compound & symmetry & system & method & remark & result \\
\hline
Fm$\bar{3}$m Al (100)/Cmcm TiSi$_2$ (010) & - & - & r2SCAN+rVV10 & - & work of separation 2.79 J/m²; shortest distance across 2.65 Å; contact potential 0.569 eV \\
Pd$_9$Ag$_2$Sn intermetallic & P4/mmm & - & r²SCAN & - & plasma frequency 3.98 eV; rms Fermi velocity 3.24 ×10⁵ m/s; resistivity times mean free path 12.8 ×10⁻¹⁶ Ω m²; lowest plasma frequency 3.65 eV; highest plasma frequency 4.13 eV; resistivity times mean free path along best axis 12.3 ×10⁻¹⁶ Ω m² \\
stannite CuZn$_2$GaSe$_4$ & I$\bar{4}$2m & hydrogen in an interstitial position (H$_{\mathrm{i}}$) & HSE06 & - & transition level above valence band (+1/-1) 1.31 eV; transition level below conduction band (+1/-1) 0.49 eV \\
BaTiF6 & R-3m & - & r²SCAN & has imaginary modes & electronic permittivity 2.53; refractive index 1.59; birefringence 0.042; reflectance below the gap 0.052; electronic polarisability 9.22 Å³ per formula unit; highest polar longitudinal frequency 686 cm-1 \\
paracostibite (cobalt antimony sulfide) & - & phosphorus substitutional on sulfur (P$_{\mathrm{S}}$) & r2SCAN with HSE06 band edges & - & transition level above valence band (0/-1) 0.01 eV; transition level below conduction band (0/-1) 0.99 eV \\
SnSiO4 & Cmmm & -1.5% biaxial strain in the (001) plane & GGA-PBEsol & - & energy relative to the unstrained cell 6.281 meV/atom; mean in-plane stress, positive in tension -6.670 GPa \\
Ni6Ag2Co3CuSn4 & Cm & - & GGA-PBEsol & - & density of states within about 0.4 eV of the Fermi level 0.917 states/eV per atom; spin polarisation near the Fermi level -31.13 %; largest spin moment on one atom 1.054 μB; energy of mixing from Ni3AgCu2Sn2 and Ni3AgCo2Sn2 in the Pm structure 7.393 meV/atom \\
gold(II) sulfate & Pbca & - & HSE06 & - & calculated least direct gap 3.12 eV; calculated band gap with spin-orbit coupling 3.14 eV; calculated least direct gap with spin-orbit coupling 3.14 eV \\
LiScTeSe & P3m1 & - & r2SCAN+rVV10 & - & electron density of states mass 3.9 m_e; effective density of conduction states at 300 K 2e+20 per cm³; distance to the next conduction band 0.99 eV; hole mass 0.43 m_e; hole density of states mass 1.1 m_e; effective density of valence states at 300 K 2.9e+19 per cm³ \\
Mg6AlSn & Amm2 & - & r²SCAN & - & reflectance (450 nm) 85 %; reflectance (550 nm) 86 %; reflectance (633 nm) 85 %; reflectance (650 nm) 85 % \\
K$_2$Zn$_2$Be$_2$Si$_3$O$_{11}$ & Imma & absolute temperature 300 K & r²SCAN & - & lattice thermal conductivity within one 100 nm grain (a) 2.5 W/(m K); lattice thermal conductivity within one 100 nm grain (b) 2.1 W/(m K); lattice thermal conductivity within one 100 nm grain (c) 1.4 W/(m K) \\
hexacyanocobaltic acid & P$\bar{3}$1m & - & r²SCAN & - & energy above hull 391 meV/atom; cohesive energy 5.09 eV/atom; density 1.82 g/cm³ \\
ordered Hg$_{0.5}$Cd$_{0.5}$At$_2$ & P$\bar{4}$m2 & - & r2SCAN+rVV10 & - & distance to the next valence band 0.00 eV \\
NbSe2 & P-6m2 & - & HSE06 & - & sizes of the largest moments within atomic spheres (Nb) 0.62 μB \\
Ba$_3$Al$_2$Ge$_2$ (barium aluminum germanide) & Immm & - & r²SCAN & without LO-TO splitting & highest zone-center phonon frequency 360 cm-1 \\
La$_3$IrBr$_3$ (lanthanum iridium bromide) & I4$_1$32 & - & r2SCAN+rVV10 & - & cohesive energy 5.23 eV/atom; density 6.34 g/cm³; formation energy with spin-orbit coupling -1.694 eV/atom \\
lead-tin yellow type I & P4$_2$/mbc & - & HSE06 & - & calculated least direct gap 3.31 eV; calculated band gap with spin-orbit coupling 3.09 eV; calculated least direct gap with spin-orbit coupling 3.13 eV \\
Tl$_2$PaCl$_6$ (thallium protactinium chloride) & P2$_1$/c & - & HSE06 & - & calculated least direct gap 3.33 eV \\
Y$_2$N (yttrium nitride) & R$\bar{3}$m & - & r2SCAN+D4 & - & shear modulus 31 GPa; Young's modulus 83 GPa \\
CaZn$_4$Se$_5$ (calcium zinc selenide) & I$\bar{4}$m2 & - & HISS & - & calculated smallest direct gap 2.829 eV \\
Dion–Jacobson layered perovskite CsBa$_2$Ta$_3$O$_{10}$ & - & hydrogen in an interstitial position (H$_{\mathrm{i}}$) & HSE06 & - & transition level above valence band (+1/0) 3.38 eV; transition level below conduction band (+1/0) 0.00 eV \\
Sr$_2$ZnAsP & Cmc2$_1$ & - & r2SCAN+rVV10 & - & volume 25.9 Å³/atom \\
Sn in contact with Si (001) & - & - & r²SCAN & - & interface energy 0.65 J/m² \\
SrRh$_2$Ga$_9$ intermetallic & P6/mmm & - & r²SCAN & - & electrons per atom (filled shells, Rh 4d) 8.3; band centre from the Fermi level (filled shells, Rh 4d) -3.78 eV; electrons per atom (filled shells, Ga 4s) 1.1; band centre from the Fermi level (filled shells, Ga 4s) -6.75 eV; electrons per atom (filled shells, Ga 4p) 2.1; band centre from the Fermi level (filled shells, Ga 4p) -3.93 eV \\
kesterite Ag$_2$ZnSiSe$_4$ & - & aluminum substitutional on zinc (Al$_{\mathrm{Zn}}$), defect formation energy minimized over growth conditions & r2SCAN with HSE06 band edges & - & formation energy with Fermi level in mid gap 0.39 eV \\
ScHfZr$_4$Ge$_4$ (scandium hafnium zirconium germanide) & P4/m & - & r²SCAN & metallic, and in good metals electrons carry most of the heat & bulk over shear modulus 1.48; longitudinal sound speed 5.64 km/s; transverse sound speed 3.37 km/s; mean sound speed 3.73 km/s; Debye temperature 413 K; minimum lattice thermal conductivity 0.95 W/(m K) \\
NaTiS2 & P-3m1 & at 10 GPa & LDA & - & density of states within about 0.2 eV of the Fermi level 0.508 states/eV per atom; mean Fermi velocity 3.674 10⁵ m/s \\
carbon dioxide phase III & - & - & HSE06+D3 & - & net magnetic moment 0.00 μB/atom \\
Pt$_2$NiGe (platinum nickel germanide) & Fmmm & - & r2SCAN + SOC & The undoped crystal's own electrons and holes change the coefficient by 10 μV/K or more up to 10²¹ per cm³ at 300 K, up to 10²¹ at 600 K and up to 10²¹ at 900 K, and the second set's often at heavier doping and lower temperature too. Those values, of which some even have their sign reversed, hang on the overlap, and on giving electrons and holes the same relaxation time. HSE06 gives these bands no gap & undoped Seebeck coefficient with scattering by density of states (300 K) -13 μV/K; undoped Seebeck coefficient with scattering by density of states (600 K) -38 μV/K; undoped Seebeck coefficient with scattering by density of states (900 K) -52 μV/K \\
MnC6N2H4Br2 & P21 & - & r2SCAN+rVV10 & - & gap slope with pressure 38.6 meV/GPa; calculated gap slope with log volume -0.44 eV; calculated least direct gap slope with log volume -0.57 eV; log moment slope with log volume 0.03; hydrostatic bulk modulus 11.5 GPa \\
CuNi$_4$O$_5$ (copper nickel oxide) & Cmcm & - & r2SCAN+U & - & density 6.74 g/cm³; energy above competing phases 19 meV/atom \\
ordered CdTe$_{0.75}$Se$_{0.25}$ & P$\bar{4}$3m & selenium on the cadmium site (Se$_{\mathrm{Cd}}$) & HSE06 & - & transition level above valence band (+1/0) 0.20 eV; transition level below conduction band (+1/0) 1.24 eV \\